Computed values

Mn4WTi in #164; SevenNet-0 (machine-learned potential); elastic stiffness constant C44 36.86 GPa; Voigt-Reuss-Hill Poisson ratio ν_VRH 0.413; polycrystalline P-wave velocity 5.559 km/s; aggregate shear-wave velocity V_S 2.141 km/s; θ_D from elastic constants 311.0 K
NiPtFe in #107, +2.4% biaxial strain in the (110) plane, other dimensions held; PET-OMat-S (machine-learned potential); lowest optical phonon frequency at Γ (imaginary shown as negative) 105.3 cm^-1